We ran r2SCAN on MgPd2Au [Fm-3m] and found that its unit cell volume is 255.4 Å³ and its number of formula units Z is 4.
When Sc4OSe3 [Cmmm] is calculated with r2SCAN, the volume of the unit cell is 289.4 Å³ and the number of atoms in the cell is 16.
When W2ReB6 [Cmcm] is calculated with r2SCAN, the conventional cell volume is 337.0 Å³, the number of formula units Z is 4 and the volume per atom is 9.360 Å³.
When Hf3ZrO8 [I-42m] is calculated with r²SCAN+rVV10, the volume of the unit cell is 265.0 Å³ and the number of atoms in the cell is 24.
We ran vdW-DF on AlGaPAs [Pmc21] and found that its volume of the unit cell is 187.1 Å³, its number of atoms in the cell is 8 and its volume per atom is 23.39 Å³.
When IrAl3 [P63/mmc] is calculated with r2SCAN, the unit cell volume is 122.3 Å³ and the number of formula units Z is 2.
When Cs9Sc20S32 [P-3m1] is calculated with r²SCAN+rVV10, the unit cell volume (Z = 1) is 1498 Å³ and the volume per atom is 24.56 Å³.
We ran r2SCAN on Fe6Co2Al [R-3] and found that its unit cell volume (hexagonal axes, Z = 3) is 315.1 Å³ and its volume per atom is 11.67 Å³.
When LiAgO [P4/mmm] is calculated with MACE-MPA-0 (machine-learned potential), the conventional cell volume is 37.03 Å³ and the number of atoms in the cell is 3.
We ran r2SCAN on Mn3Sn [Pm-3m] and found that its unit cell volume (Z = 1) is 67.84 Å³ and its volume per atom is 16.96 Å³.
We ran r2SCAN on C54 TiSi2 [Fddd] and found that its unit-cell volume (Z = 8) is 335.2 Å³.
When CaCdGeP2 [P63mc] is calculated with PBEsol, the volume of the conventional unit cell (Z = 2) is 226.5 Å³.